First-principles data

GGA-PBE run on Cs2BrCl in P4/mmm, tetragonal finished: cell volume = 159.4 Å³, number of formula units Z = 1
PET-OMat-S (machine-learned potential) run on InGa5Al2P6Sb2 in Fmm2, orthorhombic finished: unit-cell volume = 1510 Å³, number of formula units Z = 4, volume per atom = 23.60 Å³
r2SCAN meta-GGA run on rhodium platinum arsenide (RhPtAs) in F-43m, cubic finished: cell volume (12 atoms) = 193.4 Å³
GGA-PBE run on Y4As2Se3 in P-6m2, hexagonal finished: unit cell volume = 251.8 Å³, number of formula units Z = 1, volume per atom = 27.98 Å³